DFT results

1. BaRu2P2 (I4/mmm): PET-OMAD-S (machine-learned potential) unit cell volume 192.8 Å³, number of atoms in the cell 10
2. Nb$_{2}$RuTa$_{2}$ (I4/mmm, #139): r2SCAN unit cell volume (10 atoms) 169.8 Å³, volume per atom 16.98 Å³
3. FeSi (P6$_{3}$/mmc, #194): PBE unit cell volume 63.09 Å³, number of atoms in the cell 4, volume per atom 15.77 Å³
4. LaS$_{6}$Yb$_{3}$ (P2$_{1}$/m, #11): r²SCAN+rVV10 unit cell volume (Z = 2) 460.8 Å³
5. BiBr$_{3}$O$_{3}$Ra$_{3}$ (P2$_{1}$/m, #11): r²SCAN+rVV10 unit cell volume 587.8 Å³, number of atoms in the cell 20
6. K$_{2}$Se$_{2}$Zn (Ibam, #72): vdW-DF2 unit cell volume 638.7 Å³, number of atoms in the cell 20, volume per atom 31.94 Å³
7. ordered In$_{0.5}$Ga$_{0.5}$Sb (P3m1, #156): r2SCAN unit cell volume 128.2 Å³, number of atoms in the cell 4
8. ZrTiO4 (Pc): PBE unit cell volume 134.2 Å³, number of atoms in the cell 12
9. LuO$_{6}$Sc$_{3}$ (R-3, #148): PBEsol unit cell volume (hexagonal axes, Z = 3) 383.5 Å³
10. Ga4TeS3 (P3m1): HSE06+D3(BJ) unit cell volume 182.1 Å³, number of formula units Z 1
11. Cu$_{5}$Mo$_{4}$O$_{12}$ (C2/m, #12): r2SCAN unit cell volume 544.7 Å³, number of atoms in the cell 42
12. Pt(NH3)2Cl2 (P-1): r²SCAN+rVV10 unit cell volume 248.2 Å³, number of formula units Z 2